Computed values

formula	space group	case	method	remark	result
SrMg2H6 (strontium magnesium hydride)	P4/mmm, tetragonal	-	PBEsol	-	directionally averaged hole effective mass (harmonic mean) 0.560 m0; Hill-averaged shear modulus GH 23.94 GPa; VRH-averaged elastic modulus E 60.63 GPa; elastic tensor component C11 84.07 GPa; elastic tensor component C12 8.73 GPa
PbNiC2O6	R-3m, rhombohedral	at 2.5 GPa	PBEsol	-	directionally averaged hole effective mass (harmonic mean) 3.014 m0; largest atomic spin magnetic moment 1.595 μB
Sr2ZnO3 (strontium zinc oxide)	Imm2, orthorhombic	-	PBEsol	doubtful	directionally averaged hole effective mass (harmonic mean) 2.590 m0
Cs2PdS2 (cesium palladium sulfide)	Immm, orthorhombic	-	r2SCAN	-	directionally averaged hole effective mass (harmonic mean) 1.253 m0
CsLiCdS2	I-4m2	-	WC	-	directionally averaged hole effective mass (harmonic mean) 0.668 m0
ordered Rb0.4Na0.6Br	C2/m, monoclinic	+0.5% uniaxial strain along [001]	PBEsol	-	directionally averaged hole effective mass (harmonic mean) 1.248 m0; E_strained − E_unstrained 0.027 meV/atom; stress along the uniaxial loading direction (positive for tension) 0.101 GPa
Sr2CN2BrI	Cm, monoclinic	-	PBEsol	-	directionally averaged hole effective mass (harmonic mean) 1.114 m0; Hill-averaged shear modulus GH 12.03 GPa; VRH-averaged elastic modulus E 31.57 GPa; VRH Poisson's ratio 0.312; polycrystalline longitudinal sound velocity 3.293 km s⁻¹
HfSeHBr	R3m, rhombohedral	nanosheet, 1 layer	r2SCAN+SOC	-	directionally averaged hole effective mass (harmonic mean) 0.513 m0
Ba3Sc2ZrS5O4	P1, triclinic	-	r2SCAN	-	directionally averaged hole effective mass (harmonic mean) 0.901 m0; highest Γ-point phonon frequency of the simulation cell 675.0 cm^-1
ordered Sn0.25Si0.75S2	C2, monoclinic	-	PBEsol	-	directionally averaged hole effective mass (harmonic mean) 0.797 m0
CdAsO2Cl	P21/m	-	PBEsol	-	directionally averaged hole effective mass (harmonic mean) 1.449 m0; Hill-averaged shear modulus GH 21.55 GPa; VRH-averaged elastic modulus E 57.45 GPa; VRH Poisson's ratio 0.333; polycrystalline longitudinal sound velocity 4.113 km s⁻¹
SrSn2Te3 (strontium tin telluride)	P-3m1, trigonal	-	r2SCAN+rVV10	-	directionally averaged hole effective mass (harmonic mean) 0.161 m0
BN	P-6m2, hexagonal	+3% uniaxial strain along [1-100], other dimensions held	rev-vdW-DF2	doubtful	directionally averaged hole effective mass (harmonic mean) 1.333 m0
Ne	Im-3m, cubic	at 2 GPa	rVV10	doubtful	directionally averaged hole effective mass (harmonic mean) 3.975 m0
YGaO3 (yttrium gallium oxide)	Pm-3m, cubic	on the lattice of LaGaO3	r2SCAN	-	directionally averaged hole effective mass (harmonic mean) 0.821 m0
ScHI2	R3m, rhombohedral	-	LDA	-	directionally averaged hole effective mass (harmonic mean) 1.335 m0